First-principles data

copper indium aluminum telluride Cu₂InAlTe₄ [I-4, No. 82] | r2SCAN+rVV10 | vibrational free energy (50 K): 25 meV/atom | vibrational free energy (100 K): 18 meV/atom | vibrational free energy (200 K): -7 meV/atom | vibrational free energy (298 K): -43 meV/atom | vibrational free energy (600 K): -198 meV/atom | vibrational free energy (1000 K): -463 meV/atom
cesium gold hydride Cs₂AuH₅ [I4mm, No. 107] | r2SCAN meta-GGA | vibrational free energy (50 K): 117 meV/atom | vibrational free energy (100 K): 112 meV/atom | vibrational free energy (200 K): 94 meV/atom | vibrational free energy (298 K): 70 meV/atom | vibrational free energy (600 K): -32 meV/atom | vibrational free energy (1000 K): -214 meV/atom
Zn₂Si₂As₃P [C2, No. 5] | r2SCAN meta-GGA | vibrational free energy (50 K): 43 meV/atom | vibrational free energy (100 K): 40 meV/atom | vibrational free energy (200 K): 25 meV/atom | vibrational free energy (298 K): 1 meV/atom | vibrational free energy (600 K): -114 meV/atom | vibrational free energy (1000 K): -324 meV/atom
CsPdTe [C2/m] | r2SCAN+rVV10 | vibrational free energy (50 K): 14 meV/atom | vibrational free energy (100 K): 4 meV/atom | vibrational free energy (200 K): -32 meV/atom | vibrational free energy (298 K): -79 meV/atom | vibrational free energy (600 K): -269 meV/atom | vibrational free energy (1000 K): -581 meV/atom
Bi₂Te₂S [P2₁/m, No. 11] | r2SCAN+rVV10 | vibrational free energy (50 K): 16 meV/atom | vibrational free energy (100 K): 7 meV/atom | vibrational free energy (200 K): -26 meV/atom | vibrational free energy (298 K): -71 meV/atom | vibrational free energy (600 K): -254 meV/atom | vibrational free energy (1000 K): -556 meV/atom
B-Nb2O5 [C2/c] | r2SCAN meta-GGA | vibrational free energy (50 K): 71 meV/atom | vibrational free energy (100 K): 70 meV/atom | vibrational free energy (200 K): 63 meV/atom | vibrational free energy (298 K): 48 meV/atom | vibrational free energy (600 K): -33 meV/atom | vibrational free energy (1000 K): -194 meV/atom
barium silver fluoride BaAg₂F₈ [I-4, No. 82] | r2SCAN meta-GGA | vibrational free energy (50 K): 45 meV/atom | vibrational free energy (100 K): 41 meV/atom | vibrational free energy (200 K): 23 meV/atom | vibrational free energy (298 K): -5 meV/atom | vibrational free energy (600 K): -129 meV/atom | vibrational free energy (1000 K): -351 meV/atom
copper tin arsenide CuSn₂As₃ [Cc, No. 9] | r2SCAN+rVV10 | vibrational free energy (50 K): 27 meV/atom | vibrational free energy (100 K): 22 meV/atom | vibrational free energy (200 K): 0.0 meV/atom | vibrational free energy (298 K): -33 meV/atom | vibrational free energy (600 K): -178 meV/atom | vibrational free energy (1000 K): -430 meV/atom
copper cobalt gallium fluoride CuCoGaF₆ [P-31c, No. 163] | r2SCAN+U | vibrational free energy (50 K): 48 meV/atom | vibrational free energy (100 K): 45 meV/atom | vibrational free energy (200 K): 32 meV/atom | vibrational free energy (298 K): 9 meV/atom | vibrational free energy (600 K): -100 meV/atom | vibrational free energy (1000 K): -302 meV/atom
TiMn2 [P63/mmc] | r2SCAN meta-GGA | vibrational free energy (50 K): 39 meV/atom | vibrational free energy (100 K): 37 meV/atom | vibrational free energy (200 K): 25 meV/atom | vibrational free energy (298 K): 2 meV/atom | vibrational free energy (600 K): -110 meV/atom | vibrational free energy (1000 K): -317 meV/atom
Ag₂PdP₂O₇ [C2/c, No. 15] | r2SCAN meta-GGA | vibrational free energy (50 K): 79 meV/atom | vibrational free energy (100 K): 76 meV/atom | vibrational free energy (200 K): 63 meV/atom | vibrational free energy (298 K): 43 meV/atom | vibrational free energy (600 K): -52 meV/atom | vibrational free energy (1000 K): -230 meV/atom
Ba3SrRhO6 [R-3c] | r2SCAN meta-GGA | vibrational free energy (50 K): 46 meV/atom | vibrational free energy (100 K): 43 meV/atom | vibrational free energy (200 K): 29 meV/atom | vibrational free energy (298 K): 6 meV/atom | vibrational free energy (600 K): -105 meV/atom | vibrational free energy (1000 K): -310 meV/atom
RbDy2Cl7 [Pnma] | r2SCAN+rVV10 | vibrational free energy (50 K): 27 meV/atom | vibrational free energy (100 K): 21 meV/atom | vibrational free energy (200 K): -2 meV/atom | vibrational free energy (298 K): -36 meV/atom | vibrational free energy (600 K): -185 meV/atom | vibrational free energy (1000 K): -442 meV/atom
Gd4B4O11F2 [C2/c] | r2SCAN meta-GGA | vibrational free energy (50 K): 90 meV/atom | vibrational free energy (100 K): 89 meV/atom | vibrational free energy (200 K): 81 meV/atom | vibrational free energy (298 K): 66 meV/atom | vibrational free energy (600 K): -9 meV/atom | vibrational free energy (1000 K): -161 meV/atom
indium gallium tungsten oxide InGaWO₆ [P-31c, No. 163] | r2SCAN meta-GGA | vibrational free energy (50 K): 69 meV/atom | vibrational free energy (100 K): 68 meV/atom | vibrational free energy (200 K): 59 meV/atom | vibrational free energy (298 K): 43 meV/atom | vibrational free energy (600 K): -40 meV/atom | vibrational free energy (1000 K): -207 meV/atom
K2MgV2O7 [P42/mnm] | r2SCAN meta-GGA | vibrational free energy (50 K): 68 meV/atom | vibrational free energy (100 K): 65 meV/atom | vibrational free energy (200 K): 52 meV/atom | vibrational free energy (298 K): 32 meV/atom | vibrational free energy (600 K): -67 meV/atom | vibrational free energy (1000 K): -252 meV/atom
ammonium beryllium borate fluoride [R3, No. 146] | r2SCAN+rVV10 | vibrational free energy (50 K): 175 meV/atom | vibrational free energy (100 K): 175 meV/atom | vibrational free energy (200 K): 169 meV/atom | vibrational free energy (298 K): 160 meV/atom | vibrational free energy (600 K): 106 meV/atom | vibrational free energy (1000 K): -8 meV/atom
Sr₂(O₂)F₂ [C2/m, No. 12] | r2SCAN meta-GGA | vibrational free energy (50 K): 47 meV/atom | vibrational free energy (100 K): 44 meV/atom | vibrational free energy (200 K): 31 meV/atom | vibrational free energy (298 K): 9 meV/atom | vibrational free energy (600 K): -101 meV/atom | vibrational free energy (1000 K): -304 meV/atom
CaBiGaB₂O₇ [Cmm2, No. 35] | r2SCAN meta-GGA | vibrational free energy (50 K): 87 meV/atom | vibrational free energy (100 K): 85 meV/atom | vibrational free energy (200 K): 78 meV/atom | vibrational free energy (298 K): 64 meV/atom | vibrational free energy (600 K): -11 meV/atom | vibrational free energy (1000 K): -162 meV/atom
zirconium nitride fluoride [P2₁/c, No. 14] | r2SCAN meta-GGA | vibrational free energy (50 K): 65 meV/atom | vibrational free energy (100 K): 64 meV/atom | vibrational free energy (200 K): 55 meV/atom | vibrational free energy (298 K): 38 meV/atom | vibrational free energy (600 K): -48 meV/atom | vibrational free energy (1000 K): -218 meV/atom
Mn₂GeSe₄ [Pnma, No. 62] | r2SCAN meta-GGA | vibrational free energy (50 K): 26 meV/atom | vibrational free energy (100 K): 21 meV/atom | vibrational free energy (200 K): -2 meV/atom | vibrational free energy (298 K): -36 meV/atom | vibrational free energy (600 K): -183 meV/atom | vibrational free energy (1000 K): -438 meV/atom
Cs₂NaC₆N₉ [P6₃/m, No. 176] | r2SCAN meta-GGA | vibrational free energy (50 K): 106 meV/atom | vibrational free energy (100 K): 102 meV/atom | vibrational free energy (200 K): 86 meV/atom | vibrational free energy (298 K): 63 meV/atom | vibrational free energy (600 K): -39 meV/atom | vibrational free energy (1000 K): -224 meV/atom
yttrium aluminum silicide Y₂Al₃Si₂ [C2/m, No. 12] | r2SCAN meta-GGA | vibrational free energy (50 K): 41 meV/atom | vibrational free energy (100 K): 40 meV/atom | vibrational free energy (200 K): 27 meV/atom | vibrational free energy (298 K): 4 meV/atom | vibrational free energy (600 K): -106 meV/atom | vibrational free energy (1000 K): -311 meV/atom
lanthanum bismuth sulfide La₃BiS₆ [R-3, No. 148] | r2SCAN+rVV10 | vibrational free energy (50 K): 30 meV/atom | vibrational free energy (100 K): 25 meV/atom | vibrational free energy (200 K): 4 meV/atom | vibrational free energy (298 K): -28 meV/atom | vibrational free energy (600 K): -168 meV/atom | vibrational free energy (1000 K): -413 meV/atom
copper zinc manganese sulfide Cu₂ZnMnS₄ [I-42m, No. 121] | r2SCAN meta-GGA | vibrational free energy (50 K): 37 meV/atom | vibrational free energy (100 K): 34 meV/atom | vibrational free energy (200 K): 16 meV/atom | vibrational free energy (298 K): -11 meV/atom | vibrational free energy (600 K): -136 meV/atom | vibrational free energy (1000 K): -361 meV/atom
rhabdophane-type lanthanum orthophosphate | r2SCAN meta-GGA | vibrational free energy (50 K): 84 meV/atom | vibrational free energy (100 K): 83 meV/atom | vibrational free energy (200 K): 73 meV/atom | vibrational free energy (298 K): 57 meV/atom | vibrational free energy (600 K): -26 meV/atom | vibrational free energy (1000 K): -188 meV/atom
AgWSbO6 [P-31c] | r2SCAN meta-GGA | vibrational free energy (50 K): 66 meV/atom | vibrational free energy (100 K): 63 meV/atom | vibrational free energy (200 K): 50 meV/atom | vibrational free energy (298 K): 30 meV/atom | vibrational free energy (600 K): -68 meV/atom | vibrational free energy (1000 K): -252 meV/atom
potassium gadolinium palladium oxide KGdPdO₃ [C2/m, No. 12] | r2SCAN meta-GGA | vibrational free energy (50 K): 50 meV/atom | vibrational free energy (100 K): 47 meV/atom | vibrational free energy (200 K): 33 meV/atom | vibrational free energy (298 K): 11 meV/atom | vibrational free energy (600 K): -98 meV/atom | vibrational free energy (1000 K): -299 meV/atom
titanium vanadium oxide TiVO₄ [Pmn2₁, No. 31] | r2SCAN+U | vibrational free energy (50 K): 74 meV/atom | vibrational free energy (100 K): 73 meV/atom | vibrational free energy (200 K): 67 meV/atom | vibrational free energy (298 K): 54 meV/atom | vibrational free energy (600 K): -21 meV/atom | vibrational free energy (1000 K): -175 meV/atom
CoAlCr4S8 [F-43m] | r2SCAN meta-GGA | vibrational free energy (50 K): 48 meV/atom | vibrational free energy (100 K): 47 meV/atom | vibrational free energy (200 K): 36 meV/atom | vibrational free energy (298 K): 16 meV/atom | vibrational free energy (600 K): -84 meV/atom | vibrational free energy (1000 K): -275 meV/atom
Mg₄B₆O₁₂Se [I-43m, No. 217] | r2SCAN meta-GGA | vibrational free energy (50 K): 109 meV/atom | vibrational free energy (100 K): 108 meV/atom | vibrational free energy (200 K): 104 meV/atom | vibrational free energy (298 K): 94 meV/atom | vibrational free energy (600 K): 38 meV/atom | vibrational free energy (1000 K): -86 meV/atom
Ba4MnSn3O12 [Im-3m] | r2SCAN+U | vibrational free energy (50 K): 55 meV/atom | vibrational free energy (100 K): 53 meV/atom | vibrational free energy (200 K): 42 meV/atom | vibrational free energy (298 K): 22 meV/atom | vibrational free energy (600 K): -77 meV/atom | vibrational free energy (1000 K): -264 meV/atom